{"formula": "AgAs2", "sg": "C2/m", "xc": "DFT-HSE06", "conventional cell volume [Å³]": 283.0, "number of atoms in the cell": 12, "volume per atom [Å³]": 23.58}
{"formula": "Lu3GeB", "sg": "Pm-3m", "xc": "DFT-r2SCAN", "conventional cell volume [Å³]": 109.2, "number of atoms in the cell": 5}
{"formula": "Dy2O2Te", "sg": "I4/mmm", "xc": "DFT-r2SCAN", "conventional cell volume [Å³]": 190.6, "number of formula units Z": 2}
{"formula": "SiGe", "sg": "P-3m1", "xc": "rSCAN", "conventional cell volume [Å³]": 85.66, "number of atoms in the cell": 4}